Sc3RhAl3Si2 [P-62m] | DFT-r2SCAN | N(E_F): 0.31 per eV per atom
AgPt2Ca2 [C2/c, no. 15] | DFT-r2SCAN | N(E_F): 0.29 per eV per atom